Computed values

Q: What does r2SCAN give for the (110) surface of Zn3V2O8 (Cmce) (ending in O over half a plane of O and ZnVO)?
A: The surface formation energy is 0.76 J/m^2.